* ScAl3N4 (Cm), N vacancy, site 2a at 0.3 0 0.29, in the growth that favours it most: r²SCAN with HSE06 band edges (remark: further charges may be stable) defect formation enthalpy with the Fermi energy at midgap 1.46 eV
* Y5Si3C (P63/mcm, hexagonal): r2SCAN Re εr at 633 nm wavelength 6.9, imaginary part of the dielectric constant at a wavelength of 633 nm 13
* Cu8As2P (Immm): r2SCAN 3p orbital population per P atom (occupied states) 4.2, band center ε_3p − EF of occupied P states -5.14 eV
* Ta3Nb3Cd3Ag (Amm2): r²SCAN+SOC mean density of states in a window of roughly ±0.4 eV centred on EF 0.585 states/eV per atom
* HfTiSSe3 (C2/m, monoclinic), 2D sheet, 2L: HSE06+D3 cleavage energy Ecl 0.28 J/m^2
* C16H13BrOS (Cc, monoclinic): HSE06 computed electronic band gap 2.50 eV
* Ca2NiMnO6 (P312, trigonal): r²SCAN+U valence-band hole effective mass within the ab plane 10 m0, hole effective mass along the c axis 2.0 m0
* RbBaFe2Cl8 (C2/m, monoclinic): r²SCAN+U+rVV10 4p orbital population per Rb atom (occupied states) 6.0, band center ε_4p − EF of occupied Rb states -10.11 eV, 5p orbital population per Ba atom (occupied states) 6.0, band center ε_5p − EF of occupied Ba states -12.70 eV, 3d orbital population per Fe atom (occupied states) 6.0, band center ε_3d − EF of occupied Fe states -5.62 eV
* Y2NiMg (P4/mmm): MACE-MPA-0 (machine-learned potential) lowest optical phonon frequency at Γ (imaginary shown as negative) 79.64 cm-1
* CaMgSn (P4/nmm, tetragonal): r2SCAN C11 96.1 GPa, C12 7.9 GPa, C13 25.0 GPa, C33 79.8 GPa, C44 31.7 GPa, C66 28.0 GPa
* BaMgO2 (P3121, trigonal): r2SCAN maximum phonon frequency 669 cm-1, highest long-wavelength LO phonon frequency ωLO 669 cm-1, first moment of the normalized phonon density of states 295 cm-1, equivalent Debye temperature for the first phonon frequency moment 566 K, width of the widest forbidden frequency range between phonon bands 81 cm-1, ZPE 54.9 meV per atom
* HfRh2 (Pnma, orthorhombic): r2SCAN DOS at the Fermi level 0.55 per eV per atom